Computed values

Calculations on Na3Ce3TiS8 (space group R-3m) with r²SCAN yield a magnetic moment of 3.0 μB per formula unit.

Calculations on chalcopyrite NaPN2 (space group I-42d) with r²SCAN yield a magnetic moment of 0.00 μB per formula unit.

Calculations on CrTi4C4 (space group I4/m) with optB88-vdW (remark: other calculations of this phase find no net moment) yield a magnetic moment of 2.09 μB per formula unit.

Calculations on Ba3SbO6 (space group R-3) with r²SCAN yield a magnetic moment of 1.0 μB per formula unit.

With GGA-PBE, we obtain for In2Eu (space group P6/mmm) a magnetic moment of 7.24 μB per formula unit.

Calculations on Rh2VSn (space group I4/mmm) with HSE (remark: in its own antiferromagnetic order) yield a magnetic moment of 0.00 μB per formula unit.

Calculations on MgGe2TiTe5 (space group P3m1) with DFT-LDA yield a magnetic moment of 0.01 μB per formula unit.

Calculations on Ir7Co5 (space group Cmmm) with HSEsol (remark: doubtful: the cell isn't fully relaxed; another spin order may be lower) yield a magnetic moment of 11.40 μB per formula unit.